Calculated properties

tetragonal calcium titanate (I4/mcm, no. 140) by GGA-PBEsol → unit cell volume (20 atoms) 220.4 Å³
In3VO6 (Ia-3, no. 206) by HSE → unit cell volume (Z = 8) 988.0 Å³, volume per atom 12.35 Å³
fcc iron by GGA-PBE (remark: not the ground state) → unit cell volume (4 atoms) 42.66 Å³
Mg2Cd3SeS4 (Cm, no. 8) by optPBE-vdW → unit cell volume 514.3 Å³, number of formula units Z 2
Zn15BeO16 (Cm, no. 8) by DFT-LDA → unit cell volume (64 atoms) 702.1 Å³
Fr2S3 (Cmc21) by r²SCAN+D3(BJ)-ATM+SOC → unit cell volume (Z = 4) 715.2 Å³
SiBr4 (P-43m) by DFT-LDA → unit cell volume (5 atoms) 155.6 Å³
GaAlNAs (Pmc2_1, no. 26) by GGA-PBEsol → unit cell volume 128.1 Å³, number of atoms in the cell 8
stibivanite (VSb2O5) (C2/c) by r²SCAN → unit cell volume (32 atoms) 483.8 Å³
La2NiGaI (P-6m2, no. 187) by r²SCAN → unit cell volume (Z = 1) 139.8 Å³
Cu2(PO4)F (C2/c) by r²SCAN → unit cell volume (Z = 8) 689.3 Å³
BaCoO2 (P4/nmm) by rigid-ion Morse (force field) (remark: not the ground state) → unit cell volume (Z = 2) 121.3 Å³
Nb5B3 (P-1) by r²SCAN → unit cell volume (48 atoms) 626.4 Å³, volume per atom 13.05 Å³
MoAs (I41md) by r²SCAN → unit cell volume (Z = 4) 129.5 Å³, volume per atom 16.19 Å³
La5Cu (P4/mmm) by GGA-PBEsol → unit cell volume 178.9 Å³, number of atoms in the cell 6
ordered Mg0.5Zn0.5O (P-4m2, no. 115) by r²SCAN+D3(BJ)-ATM → unit cell volume 93.86 Å³, number of atoms in the cell 8
MgHgZnTe3 (P2, no. 3) by HSE → unit cell volume (6 atoms) 174.7 Å³
CdZn2Te3 (P3m1, no. 156) by DFT-LDA → unit cell volume (Z = 1) 176.9 Å³, volume per atom 29.49 Å³
GeSe2O6 (P2_1/c, no. 14) by r²SCAN → unit cell volume 254.9 Å³, number of atoms in the cell 18
Y2InGaO6 (P-3m1, no. 164) by MACE-MPA-0 (machine-learned potential) → unit cell volume 145.1 Å³, number of formula units Z 1, volume per atom 14.51 Å³
IrAg2CuAl4 (P3m1) by vdW-DF-C09 → unit cell volume 125.9 Å³, number of formula units Z 1
K2CdTiO4 (I-4, no. 82) by r²SCAN+D3(BJ) → unit cell volume 270.1 Å³, number of formula units Z 2
PtAl4Ge5 (Cmcm) by r²SCAN → unit cell volume 830.4 Å³, number of formula units Z 4
K2MoOF5 (I4mm, no. 107) by optB88-vdW → unit cell volume 284.7 Å³, number of atoms in the cell 18